DFT-HSE06 run on As2CdMgP2Sn2 (P1, #1) finished: maximum zone-centre phonon frequency ω_max of the modelled cell = 354.7 1/cm, formation energy referenced to the Cc phases of MgSnPAs and CdSnPAs = -0.553 meV per atom
DFT-HSE06 run on lithium thioantimonate (I4/mmm, #139), at p = 3 GPa finished: theoretical energy band gap = 0.00 eV